DFT results

* La-Co-Sn compound La₂CoSn₂ (space group C2/m): r2SCAN meta-GGA average QTAIM atomic volume of La 25.3 Å3, average QTAIM atomic volume of Co 21.0 Å3, average QTAIM atomic volume of Sn 33.0 Å3
* BaTa2F12 (space group P1): r2SCAN meta-GGA rigidity modulus 7.8 GPa, Young's modulus E 20.6 GPa, Poisson's coefficient ν 0.32, density ρ 4.86 g cm⁻³, bulk modulus of elasticity 17.4 GPa, universal anisotropy index A^U 2.3